Computed values

Y₈GeSb₄Se₃ (space group R3̄m)
functional: r2SCAN+rVV10
unscreened intraband plasma energy: 3.48 eV
lowest plasmon energy: 15.54 eV
αs (opaque sample): 63 %
visible transmittance T_vis at a film thickness of 10 nm: 44 %
bandwidth of hyperbolic dispersion: 0.00 eV
average imaginary part of the interband relative permittivity (800–2500 nm): 5.0

MgZn2Ga3 (space group Cmmm)
functional: DFT (r2SCAN)
unscreened intraband plasma energy: 9.80 eV
minimum unscreened plasma energy over polarizations: 9.51 eV
lowest plasmon energy: 13.47 eV
plasmonic figure of merit −ε′/ε″ at 633 nm: 1.3
αs (opaque sample): 14 %
visible transmittance T_vis at a film thickness of 10 nm: 9 %

Ti-V-Mo compound TiVMo₂ (space group F4̄3m)
functional: DFT (r2SCAN)
unscreened intraband plasma energy: 4.47 eV
lowest plasmon energy: 10.66 eV
αs (opaque sample): 36 %
visible transmittance T_vis at a film thickness of 10 nm: 16 %
average imaginary part of the interband relative permittivity (800–2500 nm): 58

Ba-Tl compound BaTl₃ (space group Cmcm)
functional: DFT (r2SCAN)
unscreened intraband plasma energy: 4.34 eV
minimum unscreened plasma energy over polarizations: 1.69 eV
lowest plasmon energy: 9.38 eV
plasmonic figure of merit −ε′/ε″ at 633 nm: 0.61
αs (opaque sample): 34 %
visible transmittance T_vis at a film thickness of 10 nm: 27 %

CaPd₄Si₄ (calcium palladium silicide) (space group P4₂/nmc)
functional: DFT (r2SCAN)
unscreened intraband plasma energy: 3.85 eV
minimum unscreened plasma energy over polarizations: 3.67 eV
lowest plasmon energy: 17.35 eV
αs (opaque sample): 44 %
visible transmittance T_vis at a film thickness of 10 nm: 23 %
bandwidth of hyperbolic dispersion: 0.00 eV

Cr₂GaC (chromium gallium carbide) (space group P6₃/mmc)
functional: DFT (r2SCAN)
unscreened intraband plasma energy: 2.40 eV
minimum unscreened plasma energy over polarizations: 1.27 eV
lowest plasmon energy: 13.54 eV
αs (opaque sample): 47 %
visible transmittance T_vis at a film thickness of 10 nm: 21 %
bandwidth of hyperbolic dispersion: 0.00 eV

La₃NiC₄ (lanthanum nickel carbide) (space group C2/m)
functional: DFT (r2SCAN)
unscreened intraband plasma energy: 3.23 eV
minimum unscreened plasma energy over polarizations: 2.68 eV
lowest plasmon energy: 13.12 eV
plasmonic figure of merit −ε′/ε″ at 633 nm: 0.46
αs (opaque sample): 47 %
visible transmittance T_vis at a film thickness of 10 nm: 47 %

Mg-Ti-Pt compound Mg₂TiPt₉ (space group P4/mmm)
functional: DFT (r2SCAN)
unscreened intraband plasma energy: 4.82 eV
minimum unscreened plasma energy over polarizations: 4.35 eV
lowest plasmon energy: 21.17 eV
plasmonic figure of merit −ε′/ε″ at 633 nm: 0.00
αs (opaque sample): 36 %
visible transmittance T_vis at a film thickness of 10 nm: 11 %

SrYAu2Ge2 (space group P-3m1)
functional: DFT (r2SCAN)
unscreened intraband plasma energy: 3.41 eV
minimum unscreened plasma energy over polarizations: 1.52 eV
lowest plasmon energy: 12.55 eV
plasmonic figure of merit −ε′/ε″ at 633 nm: 0.48
αs (opaque sample): 46 %
visible transmittance T_vis at a film thickness of 10 nm: 38 %

Pd-Pt-Sn compound PdPt₆Sn (space group P4/mmm)
functional: DFT (r2SCAN)
unscreened intraband plasma energy: 5.18 eV
minimum unscreened plasma energy over polarizations: 5.09 eV
lowest plasmon energy: 23.74 eV
plasmonic figure of merit −ε′/ε″ at 633 nm: 0.34
αs (opaque sample): 31 %
visible transmittance T_vis at a film thickness of 10 nm: 19 %

Y3Pt8Au (space group R3m)
functional: DFT (r2SCAN)
unscreened intraband plasma energy: 3.96 eV
αs (opaque sample): 41 %
visible transmittance T_vis at a film thickness of 10 nm: 17 %
bandwidth of hyperbolic dispersion: 0.00 eV
average imaginary part of the interband relative permittivity (800–2500 nm): 38

RuB (space group Immm)
functional: DFT (r2SCAN)
unscreened intraband plasma energy: 5.89 eV
minimum unscreened plasma energy over polarizations: 3.29 eV
lowest plasmon energy: 14.74 eV
αs (opaque sample): 46 %
visible transmittance T_vis at a film thickness of 10 nm: 42 %
bandwidth of hyperbolic dispersion: 1.00 eV

Sc₆ZnP₂Se₃ (space group C2/m)
functional: DFT (r2SCAN)
unscreened intraband plasma energy: 2.42 eV
minimum unscreened plasma energy over polarizations: 2.05 eV
lowest plasmon energy: 17.65 eV
αs (opaque sample): 55 %
visible transmittance T_vis at a film thickness of 10 nm: 52 %
bandwidth of hyperbolic dispersion: 0.00 eV

Ru-Rh compound Ru₃Rh₅ (space group Pmm2)
functional: DFT (r2SCAN)
unscreened intraband plasma energy: 6.01 eV
minimum unscreened plasma energy over polarizations: 4.96 eV
lowest plasmon energy: 9.94 eV
plasmonic figure of merit −ε′/ε″ at 633 nm: 0.39
αs (opaque sample): 23 %
visible transmittance T_vis at a film thickness of 10 nm: 7 %

Ca-Au-Sn compound CaAu₁₁Sn (space group C2/m)
functional: DFT (r2SCAN)
unscreened intraband plasma energy: 5.12 eV
minimum unscreened plasma energy over polarizations: 4.61 eV
plasmonic figure of merit −ε′/ε″ at 633 nm: 1.2
αs (opaque sample): 28 %
visible transmittance T_vis at a film thickness of 10 nm: 36 %
bandwidth of hyperbolic dispersion: 0.00 eV

Sc-Ir compound ScIr₇ (space group Fm3̄m)
functional: DFT (r2SCAN)
unscreened intraband plasma energy: 7.38 eV
lowest plasmon energy: 13.62 eV
plasmonic figure of merit −ε′/ε″ at 633 nm: 0.53
αs (opaque sample): 24 %
visible transmittance T_vis at a film thickness of 10 nm: 13 %
average imaginary part of the interband relative permittivity (800–2500 nm): 74